Cd7ZnTe8 (F-43m, No. 216) / r2SCAN shifted to the HSE06 gap + SOC / coefficient of direct absorption for 589 nm light: 3.4 per μm / theoretical maximum power conversion efficiency of a 0.5 μm thick solar cell from direct absorption: 30.1 %
Cr4GeS8 (F-43m, No. 216) / r2SCAN shifted to the HSE06 gap / coefficient of direct absorption for 589 nm light: 14 per μm / theoretical maximum power conversion efficiency of a 0.5 μm thick solar cell from direct absorption: 26.1 %
CsSn (P-43n, No. 218) / r2SCAN shifted to the HSE06 gap / coefficient of direct absorption for 589 nm light: 17 per μm / theoretical maximum power conversion efficiency of a 0.5 μm thick solar cell from direct absorption: 29.9 %
Pb2EuAl3O8 (Pn-3m, No. 224) / r2SCAN shifted to the HSE06 gap / coefficient of direct absorption for 589 nm light: 0.00 per μm / theoretical maximum power conversion efficiency of a 0.5 μm thick solar cell from direct absorption: 6.4 %
EuIrAgH6 (F-43m) / r2SCAN shifted to the HSE06 gap / coefficient of direct absorption for 589 nm light: 14 per μm / theoretical maximum power conversion efficiency of a 0.5 μm thick solar cell from direct absorption: 28.2 %